crystal	symmetry	method	bulk modulus [GPa]
Y5Mn2C7	Cmmm	r2SCAN	107
Pd7In intermetallic	I4/mmm	r2SCAN	173
Hf5Sn3 intermetallic	P63/mcm	r2SCAN	121
As2In3Sb	P-3m1	PET-OMat-S (machine-learned potential)	52